Simulation summary

## C2In2Mn3V [P3m1]
PBEsol results
min. optical phonon freq. at Γ (imag. as negative): 68.78 cm-1

## C6H14Cl3N2NaO8 [P-1]
r²SCAN+rVV10 results
convex hull distance ΔE_hull: 167 meV per atom
cohesion energy: 4.22 eV atom⁻¹
mass density: 1.74 g cm⁻³

## BaCaO6SnTi [F-43m]
HSE06+BSE results
exciton binding energy (lowest direct state): 0.811 eV
refractive index n at 589 nm with electron-hole interaction: 2.233

## AgLa3Ni [C2/m]
r2SCAN results
reflectivity (450 nm): 53 %
reflectivity (550 nm): 57 %
reflectivity (633 nm): 62 %
reflectivity (650 nm): 62 %

## Ge3O8Sn [C2/m]
rigid-ion Morse (force field) results
V/N: 10.0 Å3/atom

## largely disordered Re3Ca on amorphous Al2O3 with 4.5 O/nm² between them
r2SCAN results
remark: a learned potential made the glass; this method failed its lab check
EWF: 3.474 eV

## CrO3 [P21/c]
r²SCAN+rVV10 results
C46: -2.7 GPa

## O2Pb [Pnma]
r2SCAN results
number of electrons in occupied 6s states per Pb atom: 1.0
band center ε_6s − EF of occupied Pb states: -6.79 eV
number of electrons in occupied 6p states per Pb atom: 0.9
band center ε_6p − EF of occupied Pb states: -3.10 eV
number of electrons in occupied 2p states per O atom: 4.8
band center ε_2p − EF of occupied O states: -1.84 eV

## HfK2O6Po [Fm-3m]
SCAN+rVV10 results
average electron effective mass: 0.33 m0

## cubic Ge(100)/cubic KMgF3(100) heterostructure
r²SCAN+rVV10 with HSE06 band edges results
band offset VBM(Ge) − VBM(KMgF3): 5.56 eV
band offset CBM(Ge) − CBM(KMgF3): -3.57 eV

## ZrCuAl2 [R-3m]
r2SCAN results
number of electrons in occupied 4d states per Zr atom: 3.2
band center ε_4d − EF of occupied Zr states: -1.72 eV
number of electrons in occupied 3d states per Cu atom: 9.7
band center ε_3d − EF of occupied Cu states: -3.84 eV
number of electrons in occupied 3p states per Al atom: 2.5
band center ε_3p − EF of occupied Al states: -3.50 eV

## face-centered cubic Au(100) deposited on cubic MgS(100)
r²SCAN+rVV10 with HSE06 band edges results
remark: this method failed a lab check: a barrier's change between two metals on one substrate
n-SBH: 2.00 eV
p-SBH: 1.83 eV

## Sc3Ta2N5O2 [I4/mmm]
MACE-MPA-0 (machine-learned potential) results
remark: without LO-TO splitting
highest phonon wavenumber at q = 0 (without LO–TO splitting): 980 cm-1

## cubic BAs(110) grown on cubic Ca3BiN(110), fit 3
r²SCAN+rVV10 results
ideal work of separation (W_sep): 0.632 J m-2
shortest interfacial contact distance: 2.85 Å

## PtSc2Zn16 [R3m]
r2SCAN results
volume-normalized absorption cross section of a small nanosphere in water (400–700 nm): 12 μm²/μm³
volume-normalized absorption cross section of a small nanosphere in water (700–1350 nm): 5.0 μm²/μm³

## Hf5Mn4In [P4/mmm]
r2SCAN results
shear modulus of elasticity: 58.7 GPa
tensile modulus: 151 GPa
ν: 0.29
mass density: 11.4 g cm⁻³
bulk modulus (K): 118 GPa
AU: 0.34

## Ca5N6Si2 [C2/m], phosphorus on the silicon site, Wyckoff position 4i (0.35, 0, 0.93)
r²SCAN with HSE06 band edges results
remark: further charges may be stable
charge-state transition level (1+/1−) referenced to the VBM: 2.70 eV
charge-state transition level (1+/1−) under the CBM: 1.02 eV

## CsGdZnTeSe2 [Cmcm]
r²SCAN+rVV10 results
computed min. direct gap: 2.34 eV
computed energy gap including spin-orbit interaction: 2.03 eV

## BaCu2GeS3Se [P1], +1% biaxial strain in the (100) plane
r2SCAN results
min. optical phonon freq. at Γ (imag. as negative): 37.11 cm-1

## DyGe2Ru2 [I4/mmm]
r2SCAN results
shear modulus of elasticity: 66.1 GPa
tensile modulus: 173 GPa
ν: 0.31
mass density: 9.65 g cm⁻³
bulk modulus (K): 149 GPa
AU: 0.18

## Cu2HO5P [P21/c]
r²SCAN shifted to the HSE06 gap results
E_onset (direct absorption, α = 1/μm): 3.88 eV
computed absorption onset relative to the band gap: 0.05 eV
E_onset (direct absorption, α = 10/μm): 3.96 eV
α_direct at λ = 589 nm: 0.00 per μm
theoretical maximum power conversion efficiency of a 0.5 μm thick solar cell from direct absorption: 0.1 %

## Ba2IrO5 [Pnma], at 300 K
r2SCAN results
lattice thermal conductivity along the a axis within a single 100 nm grain: 1.1 W m⁻¹ K⁻¹
intragranular κ_lat along the b axis (grain size 100 nm): 2.0 W m⁻¹ K⁻¹
single-grain lattice thermal conductivity κl (c axis, 100 nm grain): 0.90 W m⁻¹ K⁻¹

## Cr [Pm-3n]
AM05 results
D(E) averaged from about 0.4 eV below to about 0.4 eV above EF: 0.849 states/eV per atom

## AgBa3O9Ta2 [C2/m]
HSE06 results
computed min. direct gap: 2.03 eV
computed energy gap including spin-orbit interaction: 1.87 eV